DFT results

formula	symmetry	case	method	remark	result
gallium iodide GaI3	P21/c	-	r2SCAN+rVV10	-	isochoric specific heat at 298 K 0.215 J/(g K)
platinum telluride Pt2Te	P63/mmc	uniaxial strain ∥ [1-100]: +1.5%	r2SCAN	-	mean transverse strain -0.583 %
intermetallic LaPt4CuGa2	R-3m	-	r2SCAN	-	states at the Fermi level 0.33 per eV per atom
mercury lead phosphide HgPbP14	Pnma	sulfur incorporated on the phosphorus sublattice (S_{P}), Wyckoff 8d, x = 0.14, y = 0.05, z = 0.14, optimal growth conditions for forming this defect	r2SCAN with HSE06 band edges	further charges may be stable	formation energy with Fermi level at valence band top (charge +1) -0.29 eV; formation energy with Fermi level at valence band top (charge 0) 1.30 eV; formation energy with Fermi level at valence band top (charge -1) 2.74 eV